Simulation summary

HSE gives a defect pair of a zinc antisite on the gallium site and an aluminum atom occupying a gallium lattice site in ZnGaInO4 (space group P2/m) (long-range-ordered alloy) (remark: shallow levels aren't counted) a most positive stable net charge of 0 e and a min. stable charge state of -1 e.
HSE predicts that C on O's site next to interstitial Cu in α-quartz SiO2 (space group P3221) (remark: C_O–Cu_i(+3) may not be converged; the host may rearrange around C_O–Cu_i(+3); shallow levels aren't counted) has a most positive stable net charge of 3 e.
HSE gives a defect pair of a sulfur vacancy defect and a rhenium atom occupying a tungsten lattice site in 2H-WS2 (remark: shallow levels aren't counted) a most positive stable net charge of 1 e and a min. stable charge state of -1 e.
HSE gives a defect pair of an yttrium atom occupying a zirconium lattice site and a hafnium atom occupying a zirconium lattice site in monoclinic ZrO2 (space group P21/c) (remark: shallow levels aren't counted) a most positive stable net charge of 1 e and a min. stable charge state of -1 e.